First-principles data

Calculations on Li4Ba2Fe2Al2As5P [Pmm2] (double counting: fixed, bands: r2scan, kelvin: 600) with r²SCAN+DMFT at 600 K with a fixed double counting yield a magnetic ions' share of the states at the poorer edge of the gap by DMFT, taken as 0 if there is no gap or a wide band sets it of 0.00 %.
Calculations on Co4TaTi5 [P4/mmm, #123] with r²SCAN+DMFT at 600 K with a fixed double counting yield a magnetic ions' share of the states at the poorer edge of the gap by DMFT, taken as 0 if there is no gap or a wide band sets it of 0.00 % and a mean lasting moment of the Co atoms by DMFT of 0.38 μB.